Fe$_3$Pt$_7$ (C2/m, monoclinic) was studied in DFT-r2SCAN, where its (ρλ)_max (worst transport axis) equals 19.7 ×10⁻¹⁶ Ω m² and its degree of transport spin polarisation equals 68 %.